Calculated properties

With r2SCAN, we obtain for MgZnO2 (P3m1, trigonal) a κ_L along the highest-κ direction at 300 K (r2SCAN, BTE) of 51.32 W m⁻¹ K⁻¹.